Computed values

Formula; Space group; Theory; Remark; Result
GaRhSrO6; P312; DFT (r2SCAN); -; "density ρ 4.823 g/cm^3; average distance from each atom to its closest neighbor 1.976 Å; a 5.131 Å; c lattice constant 5.379 Å; ⟨dNN⟩ (Rh site, 6-fold coordination) 1.900 Å"
Mo2MgO5; Cmcm; r²SCAN+U; -; "density ρ 4.89 g/cm^3; energy relative to the most stable decomposition products 95 meV/atom"
Zr3In; Pm-3m; DFT (r2SCAN); -; "density ρ 7.24 g/cm^3; energy relative to the most stable decomposition products -42 meV/atom; E_coh 5.16 eV/atom; Fermi-level density of states 0.70 per eV per atom"
Al2NiO5; P4/mmm; r²SCAN+U; -; "density ρ 3.73 g/cm^3; energy relative to the most stable decomposition products 357 meV/atom; Fermi-level density of states 0.56 per eV per atom"
OsTm4TbTe4; P21/m; r²SCAN+rVV10; -; "density ρ 9.10 g/cm^3; energy relative to the most stable decomposition products 9 meV/atom; Fermi-level density of states 0.47 per eV per atom"
Hf3Mn2Rh; P4/mmm; DFT (r2SCAN); -; density ρ 12.9 g/cm^3
PtCuO4; I41md; DFT (r2SCAN); -; density ρ 8.71 g/cm^3
a-Al0.46Si0.45Ta0.09O1.815; -; a learned potential; -; "density ρ 2.982 g/cm^3; number density n 71.849 atoms/nm³; cation coordination number (average) 4.233"
a-Ti0.68La0.32O1.84; -; r²SCAN+rVV10; a learned potential made the glass; density ρ 4.93 g/cm^3
a-SiAlOxNy (Si:Al = 84:16, O:N = 41:59); -; r²SCAN+rVV10; a learned potential made the glass; density ρ 2.92 g/cm^3
TiMgS2Cl2; P-3m1; rev-vdW-DF2; -; "density ρ 2.77 g/cm^3; energy relative to the most stable decomposition products 27 meV/atom"
MgBa2SbO6; Fm-3m; DFT (r2SCAN); -; density ρ 6.24 g/cm^3